| Formula | Symmetry | Functional | Result |
|---|---|---|---|
| Ir2SnGe (iridium tin germanide) | Pmmn, no. 59 | r2SCAN meta-GGA | cell volume V 140.2 Å³; number of atoms in the cell 8 |
| Ga7AlRh8F48 | R-3 | r2SCAN0 | cell volume V (hexagonal axes) 2202 Å³; number of atoms in the cell 192 |
| SnGe7 | Pmm2 | MACE-MPA-0 (machine-learned potential) | cell volume V 397.2 Å³; number of formula units Z 2; volume per atom 24.83 Å³ |
| HfWN2 (hafnium tungsten nitride) | P-6m2, no. 187 | PET-OMAD-S (machine-learned potential) | cell volume V (Z = 1) 43.09 Å³; volume per atom 10.77 Å³ |
| SnPb5Si2 | I-4 | rev-vdW-DF2 | cell volume V 573.8 Å³; number of atoms in the cell 16 |
| PbI2 | P3m1 | DFT (PBE) | cell volume V (9 atoms) 445.5 Å³ |
| NaCuBi2O2S2 | P-4m2 | DFT-LDA | cell volume V 132.0 Å³; number of formula units Z 1 |
| Ta3NbC4 (tantalum niobium carbide) | Pm-3m, no. 221 | rev-vdW-DF2 | cell volume V 89.17 Å³; number of formula units Z 1 |
| MnFeSi2 (manganese iron silicide) | P2_1, no. 4 | r2SCAN meta-GGA | cell volume V 90.80 Å³; number of formula units Z 2 |
| HfNb3Ge4Sb3Te | P4mm | DFT (PBEsol) | cell volume V (12 atoms) 230.2 Å³ |
| Nb5VN6 | P-6 | DFT (PBEsol) | cell volume V 130.3 Å³; number of atoms in the cell 12 |
| intermetallic TiAg | Pmma, no. 51 | HSE06 hybrid DFT | cell volume V (4 atoms) 69.60 Å³ |